Computed values

LaAmI4 (C2/c) by r²SCAN+rVV10 => energy separation to the next valence band of the same spin 0.00 eV
SeS (C2) by r²SCAN+rVV10 and r²SCAN => main Raman peak position 244 cm^-1, percentage contribution of the strongest mode to the total integrated Raman intensity 35, Raman efficiency of the strongest peak 15000 ×10⁻⁹ per cm per sr, Raman scattering efficiency dS/dΩ summed over all modes 42000 ×10⁻⁹ per cm per sr, directionally averaged high-frequency permittivity 6.64
C9H10N2S2 (P-1) by r²SCAN with spin–orbit coupling => spin-orbit-induced spin splitting in the valence band 0.00 meV, spin-splitting parameter α of the valence band 0.00 eV Å, CB spin splitting 0.00 meV, linear spin-splitting coefficient of the conduction band 0.00 eV Å
InGeTaS5 (P-1) by r2SCAN => Ta 5d electron count per atom (filled states) 3.5, S 3p electron count per atom (filled states) 4.5, centre of gravity of the occupied S 3p states with respect to the top of the valence band -2.81 eV
AuSn4(010) (Ccce)/LaSF(001) (P4/nmm) interface by r²SCAN+rVV10 (remark: this method failed a lab check: work of separation) => work of separation 0.504 J/m2
BiP2O7 (P21) by r2SCAN => formation energy from the elements -1.94 eV per atom
ThMnPN (P4/nmm) by HSE06 => theoretical direct band gap 1.68 eV, theoretical electronic band gap Eg with SOC included 1.49 eV
CrSbS2 (P21/m) by r2SCAN => modulus of the Cr atomic spin moment with SO coupling 2.66 Bohr magnetons